Calculated properties

1. Be₃B (Pnma, orthorhombic): DFT (r2SCAN) total magnetic moment 0.00 μB per formula unit
2. ZrCuAl (Imma, orthorhombic): DFT (PBEsol) (remark: doubtful: two programs disagree under PBEsol) magnetic moment per formula unit 0.58 μB
3. NbAgCo3Ni (R3m): DFT (PBEsol) (remark: another spin order may be lower) magnetic moment 2.30 μB per formula unit
4. K₃GdCl₆ (P2₁/c, monoclinic): r2SCAN+rVV10 total magnetic moment 7.0 μB per formula unit
5. TiAg₃ (P6₃/mmc, hexagonal): AM05 (remark: other calculations of this phase find no net moment) total magnetic moment 0.82 μB/formula unit
6. Pd₅HgP (P4/mmm, tetragonal): DFT (r2SCAN) magnetic moment per formula unit 0.00 μB
7. Ti4CuAl11 (I4/mmm): DFT (r2SCAN) total magnetic moment 0.00 μB per formula unit
8. Sc₃NiIn₂ (P4/mmm, tetragonal): DFT (r2SCAN) (remark: another spin order may be lower) total magnetic moment per formula unit 0.60 μB
9. Co₂Al₃V₅O₂₀ (Cmcm, orthorhombic): r2SCANh net magnetisation per formula unit 0.00 μB
10. HfTi₂V (P4/mmm, tetragonal): DFT (r2SCAN) total spin moment 0.00 μB/formula unit
11. hexagonal Gd₂O₂S: hybrid DFT (HSE06) (remark: other calculations of this phase find no net moment) total spin moment 14.0 μB/formula unit
12. VTaO₄ (P-4m2, tetragonal): AM05 (remark: another spin order may be lower) total magnetic moment 1.99 μB per formula unit
13. EuBeO₂ (Cmce, orthorhombic): DFT (PBE) total magnetic moment 7.0 μB/formula unit
14. KNaCdTe₂ (Cccm, orthorhombic): DFT (r2SCAN) total spin moment 0.00 μB/formula unit
15. CoNiF₂Br₂ (Pm, monoclinic): rVV10 (remark: another spin order may be lower) magnetic moment 5.00 μB per formula unit
16. CsNa3Mn2F12 (P-4m2): PBE+U (remark: another spin order may be lower) net magnetisation per formula unit 5.99 μB
17. AgCu₂VTe₄ (P-42m, tetragonal): DFT (r2SCAN) magnetic moment 0.00 μB/formula unit
18. SrMn2SiP (P4/mmm): DFT (PBE) magnetic moment 0.00 μB/formula unit
19. ZnB₂O₄ (I-4, tetragonal): DFT (r2SCAN) magnetic moment 0.00 μB per formula unit
20. Pt3Ge2 (Cmcm): DFT (r2SCAN) total magnetic moment per formula unit 0.00 μB
21. K7Ni4S2F7 (Cmmm): DFT (r2SCAN) (remark: the magnetic order is undecided) magnetic moment per formula unit 1.50 μB
22. V₂FePt₉ (P4/mmm, tetragonal): r2SCAN+rVV10 (remark: other calculations of this phase find no net moment) total magnetic moment 7.47 μB/formula unit
23. Sc₃Ag₃MnSe₈ (R-3m, rhombohedral): hybrid DFT (HSE06) (remark: other calculations of this phase find no net moment) total magnetic moment per formula unit 3.03 μB
24. WVSeTe3 (P3m1): DFT (PBE) (remark: another spin order may be lower) total spin moment per formula unit 0.93 μB